Computed values

When In1 S8 Zr4 (#166) is calculated with r2SCAN meta-GGA, the volumetric mass density is 3.53 g/cm^3, the energy relative to the most stable decomposition products is 3 meV/atom, the E_coh is 5.41 eV/atom and the DOS at EF is 0.36 per eV per atom.

We ran r²SCAN+rVV10 on AgAu2PS4 (I222) and found that its volumetric mass density is 6.40 g/cm^3.